r²SCAN+rVV10 run on BiInS3 (Ama2) finished: energy above the ground-state hull = 69 meV/atom, energy of cohesion = 3.44 eV atom⁻¹, D_calc = 5.55 g/cc, formation enthalpy with spin-orbit coupling = -0.489 eV atom⁻¹
r²SCAN+U run on CoMgGd2O6 (R-3) finished: energy above the ground-state hull = 29 meV/atom, D_calc = 7.57 g/cc
r²SCAN+U run on ushkovite (MgFe2(PO4)2(OH)2·8H2O) finished: energy above the ground-state hull = 0.0 meV/atom, D_calc = 2.39 g/cc; vs measured: density = 2.38 g/cm³ (ushkovite, single crystal, measured specific gravity)
r2SCAN run on ZrSrSi3O9 (P-6c2) finished: energy above the ground-state hull = 10 meV/atom, energy of cohesion = 6.63 eV atom⁻¹, D_calc = 3.52 g/cc
r2SCAN run on AcLi2NaAs2 (P-3m1) finished: energy above the ground-state hull = 0.0 meV/atom, energy of cohesion = 3.36 eV atom⁻¹, D_calc = 5.25 g/cc, formation enthalpy with spin-orbit coupling = -1.114 eV atom⁻¹
r²SCAN+U+rVV10 run on TiBr2 (P-3m1) finished: energy above the ground-state hull = 0.0 meV/atom, D_calc = 4.23 g/cc; vs measured: density = 4.66 g/cm³ (CdI2 type, X-ray diffraction)
r2SCAN run on Nb4AmKO12 (Amm2) finished: energy above the ground-state hull = 77 meV/atom, energy of cohesion = 6.39 eV atom⁻¹, D_calc = 5.76 g/cc, formation enthalpy with spin-orbit coupling = -2.894 eV atom⁻¹
r2SCAN run on CeKRbF6 (P-31c) finished: energy above the ground-state hull = 75 meV/atom, energy of cohesion = 4.77 eV atom⁻¹, D_calc = 3.20 g/cc
r²SCAN+U run on FrGaCr2O8 (P-3) finished: energy above the ground-state hull = 0.0 meV/atom, D_calc = 4.32 g/cc, formation enthalpy with spin-orbit coupling = -1.889 eV atom⁻¹
r²SCAN+rVV10 run on NaB2F8 (C2/m) finished: energy above the ground-state hull = 75 meV/atom, energy of cohesion = 4.67 eV atom⁻¹, D_calc = 2.46 g/cc
r2SCAN run on Na2RbBO3 (Pmmn) finished: energy above the ground-state hull = 0.0 meV/atom, energy of cohesion = 4.66 eV atom⁻¹, D_calc = 3.32 g/cc
r2SCAN run on HgFr2F5 (P4/mmm) finished: energy above the ground-state hull = 0.0 meV/atom, D_calc = 6.23 g/cc, formation enthalpy with spin-orbit coupling = -2.165 eV atom⁻¹
r2SCAN run on PuTlNa2O6 (P2_1/c) finished: energy above the ground-state hull = 48 meV/atom, energy of cohesion = 4.33 eV atom⁻¹, D_calc = 7.18 g/cc, formation enthalpy with spin-orbit coupling = -1.923 eV atom⁻¹
r2SCAN run on Cs3PO3S (P2_1/m) finished: energy above the ground-state hull = 0.0 meV/atom, energy of cohesion = 4.22 eV atom⁻¹, D_calc = 4.26 g/cc
r²SCAN+U run on MnBa2O4 (Pna2_1) finished: energy above the ground-state hull = 87 meV/atom, D_calc = 5.55 g/cc
r²SCAN+rVV10 run on C11H8ClN3O (P-1) finished: energy above the ground-state hull = 284 meV/atom, energy of cohesion = 5.17 eV atom⁻¹, D_calc = 1.62 g/cc
r²SCAN+rVV10 run on FrTl4Cl5 (Immm) finished: energy above the ground-state hull = 52 meV/atom, D_calc = 5.88 g/cc, formation enthalpy with spin-orbit coupling = -1.302 eV atom⁻¹
r2SCAN run on MgP (P42/mnm) finished: energy above the ground-state hull = 76 meV/atom, energy of cohesion = 3.19 eV atom⁻¹, D_calc = 2.03 g/cc
r2SCAN run on Na4GeO3 (Cc) finished: energy above the ground-state hull = 14 meV/atom, energy of cohesion = 3.67 eV atom⁻¹, D_calc = 2.92 g/cc
r²SCAN+rVV10 run on LiNaCsSb (P2_1/m) finished: energy above the ground-state hull = 16 meV/atom, energy of cohesion = 2.20 eV atom⁻¹, D_calc = 3.45 g/cc, formation enthalpy with spin-orbit coupling = -0.620 eV atom⁻¹
r2SCAN run on CdCuK2F6 (P4/mmm) finished: energy above the ground-state hull = 38 meV/atom, energy of cohesion = 3.70 eV atom⁻¹, D_calc = 4.11 g/cc
r²SCAN+rVV10 run on Ca2SrAs2 (P-3m1) finished: energy above the ground-state hull = 0.0 meV/atom, energy of cohesion = 3.90 eV atom⁻¹, D_calc = 3.49 g/cc
r2SCAN run on Al2Rh4NiFe (P4/mmm) finished: energy above the ground-state hull = 0.0 meV/atom, energy of cohesion = 5.44 eV atom⁻¹, D_calc = 9.20 g/cc
r²SCAN+rVV10 run on C8H20AuClN4O2 (C2/c) finished: energy above the ground-state hull = 162 meV/atom, energy of cohesion = 4.13 eV atom⁻¹, D_calc = 2.29 g/cc, formation enthalpy with spin-orbit coupling = -0.285 eV atom⁻¹
r²SCAN+rVV10 run on CsAgMgTe2 (I-4m2) finished: energy above the ground-state hull = 0.0 meV/atom, energy of cohesion = 3.10 eV atom⁻¹, D_calc = 5.26 g/cc, formation enthalpy with spin-orbit coupling = -0.938 eV atom⁻¹
r²SCAN+rVV10 run on InNaGeS4 (Cmcm) finished: energy above the ground-state hull = 34 meV/atom, energy of cohesion = 3.66 eV atom⁻¹, D_calc = 3.37 g/cc
r2SCAN run on MgTeO3 (Pnma) finished: energy above the ground-state hull = 62 meV/atom, energy of cohesion = 4.35 eV atom⁻¹, D_calc = 5.47 g/cc, formation enthalpy with spin-orbit coupling = -1.838 eV atom⁻¹
r²SCAN+rVV10 run on Na2K3RbBr6 (C2/m) finished: energy above the ground-state hull = 29 meV/atom, energy of cohesion = 3.12 eV atom⁻¹, D_calc = 3.07 g/cc
r²SCAN+rVV10 run on Dy2CBrCl (P3m1) (remark: 4f levels left out) finished: energy above the ground-state hull = 2 meV/atom, D_calc = 6.67 g/cc
r²SCAN+rVV10 run on YGdRb2Te4 (P-3m1) finished: energy above the ground-state hull = 3 meV/atom, energy of cohesion = 4.18 eV atom⁻¹, D_calc = 5.19 g/cc, formation enthalpy with spin-orbit coupling = -1.636 eV atom⁻¹
r²SCAN+rVV10 run on LuLi3I6 (C2) finished: energy above the ground-state hull = 2 meV/atom, energy of cohesion = 3.25 eV atom⁻¹, D_calc = 4.92 g/cc, formation enthalpy with spin-orbit coupling = -1.415 eV atom⁻¹
r2SCAN run on SnBaF6 (R-3m) finished: energy above the ground-state hull = 6 meV/atom, energy of cohesion = 4.69 eV atom⁻¹, D_calc = 5.08 g/cc, formation enthalpy with spin-orbit coupling = -3.361 eV atom⁻¹